Computed values

the cubic CuBaSi (001) surface (space group #198) (9.8 Å thin film) was studied in DFT-PBEsol, where its workfunction equals 3.0 eV. the tetragonal Ti₆CN₂ (001) surface (space group #136) (terminated by Ti₂N over Ti₂C) was studied in DFT (r2SCAN), where its workfunction equals 3.1 eV. the hexagonal TiB₂ (101̄1) surface (12.1 Å thin film) was studied in MS0, where its workfunction equals 4.5 eV. When TiB2 (P6/mmm) is measured, the work function is 4.1 eV (298 K). Within hybrid DFT (HSE06), the hexagonal ZnTi₄GeC₂ (112̄0) surface (space group #187) (7.6 Å thin film) is found to have a workfunction of 3.3 eV. Within DFT (r2SCAN), the orthorhombic Ni₂Co₃Y (041) surface (space group #65) is found to have a workfunction of 3.9 eV. The (110) surface of Ta3WMo2 (space group P4/mmm) (9.0 Å film) was studied in DFT-PBEsol, where its workfunction equals 4.7 eV. Within DFT (r2SCAN), the (103) surface of ScNi2Si2 (space group I4/mmm) (no spin) is found to have a workfunction of 4.4 eV. Within DFT (r2SCAN), the hexagonal Ni₂ZrSi (101̄0) surface (space group #194) (10.2 Å thin film) is found to have a workfunction of 3.6 eV. Te substituting for S (next to 1 Mo and 2 Nb) in a sheet of MoNbS₂Se₂ (site fraction 1/12) was studied in DFT (r2SCAN) (remark: doubtful), where its workfunction equals 5.7 eV. the monoclinic RuOsP₄ (110) surface (space group #10) (12.6 Å thin film) was studied in r2SCAN+rVV10, where its workfunction equals 5.1 eV. Within r2SCAN+rVV10, the tetragonal AgHf₂ (201) surface (space group #140) is found to have a workfunction of 3.9 eV. the hexagonal Pb₃Zr₅ (101̄2) surface (space group #193) was studied in DFT (r2SCAN), where its workfunction equals 4.0 eV. The (001) surface of Ni2Al5 (space group C2/c) (6.6 Å film) was studied in HSE03, where its workfunction equals 4.4 eV. Within DFT (r2SCAN), the tetragonal Ni₄Nb₄TaP₄ (110) surface (space group #87) (NSP calculation) is found to have a workfunction of 4.1 eV. The (113) surface of YPd5As (space group P4/mmm) was studied in DFT (r2SCAN), where its workfunction equals 4.5 eV. Within DFT (r2SCAN), the hexagonal Zr₅BBi₃ (101̄0) surface (space group #193) is found to have a workfunction of 4.0 eV. The (111) surface of Y6Zn23 (space group Fm-3m) (ending in 3 Zn over Zn) was studied in DFT (r2SCAN), where its workfunction equals 4.3 eV. A thin (111)-oriented layer of Co₆Hf₂B (~9 Å thick, indexed on the ordered crystal's axes) was studied in DFT (r2SCAN) (remark: doubtful), where its workfunction equals 4.8 eV. Within DFT (r2SCAN), the tetragonal InAu₂Ba₅ (001) surface (space group #140) (terminated by half a layer of In over 2 Ba) is found to have a workfunction of 3.0 eV. Within vdW-DF3-opt1, the tetragonal CsF₂ (001) surface (space group #139) (10.7 Å thin film) is found to have a workfunction of 7.2 eV. Within DFT (r2SCAN), the (11-21) surface of LaRh3Ga2 (space group P6/mmm) (ending in LaRh2Ga2 over Rh) is found to have a workfunction of 3.9 eV. the orthorhombic PtZrGe (010) surface (space group #62) (4.0 Å thin film) was studied in DFT-PBEsol, where its workfunction equals 4.5 eV. the hexagonal Fe₃ScSi₂ (112̄2) surface (space group #191) was studied in DFT (r2SCAN), where its workfunction equals 4.1 eV. Within DFT (r2SCAN), the hexagonal MnScGe (112̄1) surface (space group #189) (terminated by 2 Ge over 2 Sc) is found to have a workfunction of 4.2 eV.